Computed values

| formula | space group | functional | result |
|---|---|---|---|
| Ge₂SiF₈ | C2/m | r2SCAN+rVV10 | in-plane m_e* 3.6 mₑ; electron density-of-states effective mass 5.0 mₑ; conduction-band effective DOS at 300 K 2.8e+20 cm^-3; gap to the next-higher conduction band 0.56 eV; hole effective mass m_p* 3.4 mₑ; in-plane hole mass 3.8 mₑ |
| bismuth tetrathiophosphate | P2₁/c | r2SCAN+rVV10 | in-plane m_e* 0.58 mₑ; electron density-of-states effective mass 1.5 mₑ; conduction-band effective DOS at 300 K 4.8e+19 cm^-3; gap to the next-higher conduction band 0.03 eV; hole effective mass m_p* 3.5 mₑ; in-plane hole mass 3.6 mₑ |
| Hg₂CdF₈ | P-1 | r2SCAN+rVV10 | in-plane m_e* 2.7 mₑ; electron density-of-states effective mass 5.6 mₑ; conduction-band effective DOS at 300 K 3.3e+20 cm^-3; spacing of the two lowest conduction bands in the spin channel of the CBM 0.09 eV; hole effective mass m_p* 6.4 mₑ; in-plane hole mass 4.5 mₑ |
| C₂₂H₂₂CoN₄O₆ | P-1 | r2SCAN+rVV10 | in-plane m_e* 5.6 mₑ; electron density-of-states effective mass 7.7 mₑ; conduction-band effective DOS at 300 K 5.4e+20 cm^-3; spacing of the two lowest conduction bands in the spin channel of the CBM 0.20 eV; energy separation to the opposite-spin conduction band minimum 0.03 eV; hole effective mass m_p* 14 mₑ |